With mBEEF, we obtain for Sc2BaTe4O12 (space group P-1) (remark: doubtful: it includes the strain energy of another functional's geometry) a heat of formation of -2.22 eV/atom.
Calculations on In4Cs4As3P (space group P1) with DFT (r2SCAN) yield a mean atomic volume of 35.3 A^3/atom.
Calculations on ordered Ag2Te0.5S0.5 (space group C2/c) with DFT (r2SCAN) yield an interband contribution to ε2 at 0.5 eV of 3.7, an interband contribution to ε2 at 0.75 eV of 3.7, an interband contribution to ε2 at 1 eV of 3.7, an interband contribution to ε2 at 1.25 eV of 4.5, an interband contribution to ε2 at 1.5 eV of 5.5 and an interband contribution to ε2 at 2 eV of 8.2.
Calculations on Ca4AsPO (space group I4mm) with hybrid DFT (HSE06) (remark: doubtful: it includes the strain energy of another functional's geometry) yield a heat of formation of -1.80 eV/atom.
With DFT (r2SCAN), we obtain for BaCaIn2Sn2 (space group P-3m1) a zz component of the Ba electric-field-gradient tensor in its principal axis system of 3.30 ×10²¹ V/m², a Ba quadrupolar asymmetry parameter ηQ of 0.00, a magnitude of the Ba quadrupole coupling constant of 18.8 MHz, a position of the highest-frequency peak in the barium NQR spectrum of 9.41 MHz, a zz component of the Ca electric-field-gradient tensor in its principal axis system of 0.71 ×10²¹ V/m² and a Ca quadrupolar asymmetry parameter ηQ of 0.00.
Calculations on the thallium plutonium selenide Tl4PuSe4 (space group C2/m) with r2SCAN+rVV10 yield a hull distance of 0.0 meV per atom, a cohesion energy of 3.52 eV/atom, a D_calc of 8.45 g/cm3 and a ΔHf (incl. SOC) of -0.819 eV/atom.
Calculations on Y4CuZn3 (space group P4/mmm) with DFT (r2SCAN) yield a mean atoms-in-molecules (AIM) basin volume for Y of 17.4 Å³, a mean atoms-in-molecules (AIM) basin volume for Cu of 26.1 Å³ and a mean atoms-in-molecules (AIM) basin volume for Zn of 27.3 Å³.
Calculations on InCdPS (space group R3m) with DFT (PBEsol) (remark: without LO-TO splitting) yield a top zone-centre optical mode of 315 1/cm.